Q: What does r²SCAN give for LaNbO6Sr2 (space group P2_1/c)?
A: The volume of the unit cell (Z = 2) is 301.2 Å³.

Task: estimate the r²SCAN result for B2CaRh2 (space group Fddd).
Answer: cell volume V 574.4 Å³ and number of atoms in the cell 40

Task: estimate the SCAN+rVV10 result for Bi2TeZn (space group R3m).
Answer: unit cell volume (hexagonal axes) 395.5 Å³, number of formula units Z 3 and volume per atom 32.96 Å³

Task: estimate the PBEsol result for CuSn (space group P2_1/m).
Answer: volume of the conventional unit cell (4 atoms) 71.11 Å³

Q: What does PBEsol give for ScNbSiGe (space group Pmc21)?
A: The volume of the conventional unit cell is 132.4 Å³ and the number of atoms in the cell is 8.

Task: estimate the r²SCAN result for CaMoO3 (space group R-3c).
Answer: volume of the unit cell (hexagonal axes) 358.5 Å³ and number of formula units Z 6

Q: What does HSE06 give for Ge7O32SnZr8 (space group I-4)?
A: The unit cell volume (96 atoms) is 1011 Å³.

Q: What does WC give for CdMg3S3Se (space group Pmm2)?
A: The cell volume V is 194.3 Å³, the number of atoms in the cell is 8 and the volume per atom is 24.29 Å³.

Task: estimate the PBE result for MgRbSb (space group P4/nmm).
Answer: unit cell volume 209.1 Å³ and number of formula units Z 2

Task: estimate the PBEsol+D3(BJ) result for As4GeK4Si (space group I222).
Answer: volume of the unit cell (20 atoms) 558.8 Å³

Task: estimate the PBEsol result for cobalt sesquioxide (Co2O3) (space group Cmcm) (remark: not the ground state).
Answer: cell volume 167.6 Å³ and number of atoms in the cell 20

Q: What does MACE-MPA-0 (machine-learned potential) give for ferrous selenide (FeSe) (space group P6_3/mmc)?
A: The conventional cell volume (4 atoms) is 64.12 Å³.

Q: What does r2SCAN+rVV10 give for BrIPd (space group P2_1/c)?
A: The unit cell volume (12 atoms) is 353.9 Å³.

Q: What does AM05 give for BiS4Ta (space group I4_1/a)?
A: The unit cell volume is 560.9 Å³ and the number of formula units Z is 4.

Q: What does r²SCAN give for half-Heusler NiSbZn?
A: The unit-cell volume (12 atoms) is 203.5 Å³ and the volume per atom is 16.96 Å³.

Q: What does r2SCAN+D3(BJ) give for C6H8O4 (space group P1)?
A: The conventional cell volume is 155.8 Å³ and the number of atoms in the cell is 18.